Computed values

| formula | space group | theory | distance to the next valence band [eV] |
|---|---|---|---|
| tetragonal Cd1 Cs1 H5 K2 | I4/mcm, #140 | DFT-r2SCAN | 0.73 |
| Li₄Al₃Ge₃O₁₂Cl sodalite | - | DFT-r2SCAN | 0.00 |
| SrTe2 | Pnma | r2SCAN+rVV10 | 0.24 |
| rhombohedral As2 Ba1 Ca2 O8 | R3̄, #148 | DFT-r2SCAN | 0.00 |